r²SCAN+U run on 1T-Li2MnO2 finished: average electron effective mass = 0.51 m₀
r²SCAN+D3(BJ) run on boron monoselenide in Fmm2, no. 42 (remark: doubtful) finished: average electron effective mass = 0.37 m₀
HSE06 hybrid DFT run on Be4SiC3N8 in C2, no. 5 finished: average electron effective mass = 0.38 m₀
r²SCAN+D3(BJ) run on C4H8N2O3 in P2_1, no. 4, external pressure of 3 GPa finished: average electron effective mass = 2.86 m₀
r2SCAN meta-GGA run on KWO2F3 in Imma, no. 74 finished: average electron effective mass = 4.20 m₀
r²SCAN+rVV10 run on Tl2TcBrCl6 in P1, no. 1 finished: average electron effective mass = 3.50 m₀
mBJ run on LiTiPtIn in F-43m finished: average electron effective mass = 2.80 m₀
GGA-PBEsol run on Cd4ZnS4Se in R3m finished: average electron effective mass = 0.11 m₀